CuMg4O5 (I4/m), face: (0 0 1) | r²SCAN+rVV10 | surface energy weighted by Wulff facet area fractions: 1.06 J/m^2 | Wulff area ratio A_{hkl}/A_total for the dominant form: 70 % | flatness of the minimum-surface-energy crystal shape: 1 | elongation of the crystal's equilibrium form: 1.19 | Wulff shape sphericity Ψ: 0.80 | E_f of a 5 nm nanoparticle: -2.446 eV per atom
LiPaO3 (I41/amd) | r²SCAN+rVV10 | surface energy weighted by Wulff facet area fractions: 0.81 J/m^2 | Wulff area ratio A_{hkl}/A_total for the dominant form: 62 % | flatness of the minimum-surface-energy crystal shape: 2.2 | elongation of the crystal's equilibrium form: 1 | Wulff shape sphericity Ψ: 0.81 | E_f of a 5 nm nanoparticle: -3.363 eV per atom
CuYO2 (P63/mmc), face: (1 0 12) | r²SCAN+U | surface energy weighted by Wulff facet area fractions: 1.03 J/m^2 | flatness of the minimum-surface-energy crystal shape: 1 | elongation of the crystal's equilibrium form: 1.66 | E_f of a 5 nm nanoparticle: -2.540 eV per atom
Hf2KGeTe2 (P63/mmc), face: (0 0 1) | r²SCAN+rVV10 | surface energy weighted by Wulff facet area fractions: 0.75 J/m^2 | Wulff area ratio A_{hkl}/A_total for the dominant form: 48 % | flatness of the minimum-surface-energy crystal shape: 1.34 | elongation of the crystal's equilibrium form: 1 | Wulff shape sphericity Ψ: 0.90 | E_f of a 5 nm nanoparticle: -0.827 eV per atom